First-principles data

Within DFT-r2SCAN, Ba2Ag4In3Sn (P-4m2) is found to have a bare intraband plasma frequency ħω_p of 4.06 eV, a lowest principal unscreened plasma frequency of 1.81 eV, a lowest bulk plasmon energy of 9.56 eV, a quasi-static Q_LSPR (−ε_1/ε_2) at 633 nm of 0.81, a solar absorptivity of the opaque material of 34 % and a visible light transmittance of a 10 nm film of 35 %.

La6Co2Ga (Immm) was studied in DFT-r2SCAN, where its bare intraband plasma frequency ħω_p equals 1.89 eV, its lowest principal unscreened plasma frequency equals 1.69 eV, its lowest bulk plasmon energy equals 10.68 eV, its quasi-static Q_LSPR (−ε_1/ε_2) at 633 nm equals 0.22, its solar absorptivity of the opaque material equals 38 % and its visible light transmittance of a 10 nm film equals 20 %.

Mg2Pd5SnSi2 (P4/mbm) was studied in DFT-r2SCAN, where its bare intraband plasma frequency ħω_p equals 3.93 eV, its lowest principal unscreened plasma frequency equals 3.46 eV, its lowest bulk plasmon energy equals 17.38 eV, its quasi-static Q_LSPR (−ε_1/ε_2) at 633 nm equals 0.62, its solar absorptivity of the opaque material equals 36 % and its visible light transmittance of a 10 nm film equals 33 %.

CuAu (Pm-3m) was studied in DFT-r2SCAN, where its bare intraband plasma frequency ħω_p equals 9.02 eV, its quasi-static Q_LSPR (−ε_1/ε_2) at 633 nm equals 1.9, its solar absorptivity of the opaque material equals 19 %, its visible light transmittance of a 10 nm film equals 45 % and its mean ε2 over 800–2500 nm (interband only, no Drude term) equals 3.5.

Within DFT-r2SCAN, Sr2CaPt7Al2 (R-3m) is found to have a bare intraband plasma frequency ħω_p of 3.23 eV, a lowest principal unscreened plasma frequency of 2.85 eV, a quasi-static Q_LSPR (−ε_1/ε_2) at 633 nm of 0.27, a solar absorptivity of the opaque material of 38 %, a visible light transmittance of a 10 nm film of 25 % and a spectral width of the hyperbolic regime of 0.00 eV.

Within DFT-r2SCAN, La3Pd2Zn9 (Immm) is found to have a bare intraband plasma frequency ħω_p of 3.51 eV, a lowest principal unscreened plasma frequency of 2.73 eV, a lowest bulk plasmon energy of 12.50 eV, a quasi-static Q_LSPR (−ε_1/ε_2) at 633 nm of 0.50, a solar absorptivity of the opaque material of 34 % and a visible light transmittance of a 10 nm film of 26 %.

Within DFT-r2SCAN, RuIr5B4 (C2/m) is found to have a bare intraband plasma frequency ħω_p of 6.87 eV, a lowest principal unscreened plasma frequency of 6.13 eV, a quasi-static Q_LSPR (−ε_1/ε_2) at 633 nm of 0.21, a solar absorptivity of the opaque material of 37 %, a visible light transmittance of a 10 nm film of 30 % and a spectral width of the hyperbolic regime of 0.00 eV.

Within DFT-r2SCAN, Ta2P5 (Pnma) is found to have a bare intraband plasma frequency ħω_p of 2.50 eV, a lowest principal unscreened plasma frequency of 2.27 eV, a solar absorptivity of the opaque material of 56 %, a visible light transmittance of a 10 nm film of 26 %, a spectral width of the hyperbolic regime of 0.00 eV and a mean ε2 over 800–2500 nm (interband only, no Drude term) of 15.

Within DFT-r2SCAN, Ba3Ag9In2 (Immm) is found to have a bare intraband plasma frequency ħω_p of 3.43 eV, a lowest principal unscreened plasma frequency of 3.21 eV, a lowest bulk plasmon energy of 7.61 eV, a quasi-static Q_LSPR (−ε_1/ε_2) at 633 nm of 0.74, a solar absorptivity of the opaque material of 32 % and a visible light transmittance of a 10 nm film of 33 %.

Within DFT-r2SCAN, CaPd4As2 (Cmmm) is found to have a bare intraband plasma frequency ħω_p of 4.19 eV, a lowest principal unscreened plasma frequency of 4.01 eV, a lowest bulk plasmon energy of 13.10 eV, a quasi-static Q_LSPR (−ε_1/ε_2) at 633 nm of 0.19, a solar absorptivity of the opaque material of 41 % and a visible light transmittance of a 10 nm film of 34 %.

Within DFT-r2SCAN, ZrV6P4 (P-6m2) is found to have a bare intraband plasma frequency ħω_p of 2.06 eV, a lowest principal unscreened plasma frequency of 1.83 eV, a lowest bulk plasmon energy of 20.87 eV, a solar absorptivity of the opaque material of 42 %, a visible light transmittance of a 10 nm film of 20 % and a spectral width of the hyperbolic regime of 0.00 eV.

Within DFT-r2SCAN, AuIn (P6_3/mmc) is found to have a bare intraband plasma frequency ħω_p of 7.92 eV, a lowest principal unscreened plasma frequency of 7.57 eV, a lowest bulk plasmon energy of 9.17 eV, a quasi-static Q_LSPR (−ε_1/ε_2) at 633 nm of 1.1, a solar absorptivity of the opaque material of 21 % and a visible light transmittance of a 10 nm film of 21 %.

SrLa3Mn4O12 (Im-3m) was studied in r²SCAN+U, where its bare intraband plasma frequency ħω_p equals 3.45 eV, its lowest bulk plasmon energy equals 10.79 eV, its solar absorptivity of the opaque material equals 68 %, its visible light transmittance of a 10 nm film equals 78 % and its mean ε2 over 800–2500 nm (interband only, no Drude term) equals 2.9.

NiAuSn2 (Pmmn) was studied in DFT-r2SCAN, where its bare intraband plasma frequency ħω_p equals 5.89 eV, its lowest principal unscreened plasma frequency equals 5.25 eV, its lowest bulk plasmon energy equals 13.59 eV, its quasi-static Q_LSPR (−ε_1/ε_2) at 633 nm equals 0.57, its solar absorptivity of the opaque material equals 30 % and its visible light transmittance of a 10 nm film equals 22 %.

Within DFT-r2SCAN, LaIrSi (P21/c) is found to have a bare intraband plasma frequency ħω_p of 2.30 eV, a lowest principal unscreened plasma frequency of 2.10 eV, a lowest bulk plasmon energy of 14.25 eV, a solar absorptivity of the opaque material of 51 %, a visible light transmittance of a 10 nm film of 25 % and a spectral width of the hyperbolic regime of 0.00 eV.

Ag2Zn (I4/mmm) was studied in DFT-r2SCAN, where its bare intraband plasma frequency ħω_p equals 9.17 eV, its lowest principal unscreened plasma frequency equals 9.00 eV, its quasi-static Q_LSPR (−ε_1/ε_2) at 633 nm equals 6.9, its solar absorptivity of the opaque material equals 12 %, its visible light transmittance of a 10 nm film equals 51 % and its spectral width of the hyperbolic regime equals 0.00 eV.